Q: What does DFT (r2SCAN) give for a (010)-oriented orthorhombic GaCo₆Mn₅ surface in Cmmm, No. 65?
A: The surface energy γ is 2.18 J m-2.

Q: What does r2SCAN+rVV10 give for the (131) surface of Ba2BiInSeS4 in Cmc21?
A: The surface energy γ is 0.72 J m-2.

Task: estimate the r2SCAN+U result for a (111)-oriented triclinic Ti₁₁Ba₄O₂₆ surface in P1, No. 1.
Answer: surface energy γ 0.92 J m-2

Q: What does DFT (r2SCAN) give for a (103)-oriented tetragonal ZnCu₂Sr₂O₂S₂ surface in I4/mmm, No. 139 (a half layer of ZnO termination above Sr)?
A: The surface energy γ is 0.74 J m-2.

Task: estimate the DFT (r2SCAN) result for the (101) surface of orthorhombic strontium dioxide (SrO₂) in Immm, No. 71 (remark: perhaps lowered by a distortion).
Answer: surface energy γ 0.48 J m-2

Q: What does r2SCAN+rVV10 give for a (103)-oriented tetragonal Cu₂AgSbTe₄ surface in I4̄2m, No. 121?
A: The surface energy γ is 0.45 J m-2.

Q: What does DFT (r2SCAN) give for a (211)-oriented cubic Zn₃Ta surface in Pm3̄m, No. 221?
A: The surface energy γ is 2.26 J m-2.

Task: estimate the DFT (r2SCAN) result for the (10-10) surface of NiCu in P63/mmc (ending in Ni over 2 Cu).
Answer: surface energy γ 1.93 J m-2

Q: What does DFT (r2SCAN) give for the (10-11) surface of WB4 in P63/mmc?
A: The surface energy γ is 3.05 J m-2.

Q: What does DFT (r2SCAN) give for a (101)-oriented tetragonal Co₄MnGe₆ surface in I4̄2m, No. 121 (a half layer of MnGe termination above Ge)?
A: The surface energy γ is 1.43 J m-2.

Task: estimate the PET-OMAD-S (machine-learned potential) result for a (001)-oriented orthorhombic AlLaGe₂ surface in Cmcm, No. 63 (9.4 Å thick).
Answer: surface energy γ 0.43 J m-2

Q: What does DFT (r2SCAN) give for a (110)-oriented β-dinickel diphosphate surface (9.9 Å thick) (remark: not the ground state)?
A: The surface energy γ is 0.58 J m-2.